Simulation summary

| Formula | Space group | Case | Method | 5 nm particle formation energy from slabs optimized with a machine learning potential rather than DFT [eV/atom] |
|---|---|---|---|---|
| Ga₂Fe₄Ca | No. 136 | - | r2SCAN, with faces that a learned potential relaxed and DFT didn't | 0.127 |
| LiBSe₂ | No. 115 | face: (0 0 1) | r2SCAN+rVV10, with faces that a learned potential relaxed and DFT didn't | -0.505 |
| Rh₂BaSi₉ | No. 15 | - | r2SCAN, with faces that a learned potential relaxed and DFT didn't | -0.204 |